Computed values

When ullmannite-type IrSbSe is calculated with r2SCAN+rVV10, the volume of the unit cell is 239.2 Å³ and the number of atoms in the cell is 12.